Calculations on K3AsSe4 in Pnma with r²SCAN+rVV10 yield a mean K Bader volume of 22.6 Å3, a mean As Bader volume of 17.7 Å3 and a mean Se Bader volume of 40.8 Å3.
With DFT (r2SCAN), we obtain for Ca3Ni2Ge3 in Cmcm a mean Ca Bader volume of 14.0 Å3, a mean Ni Bader volume of 18.3 Å3 and a mean Ge Bader volume of 26.6 Å3.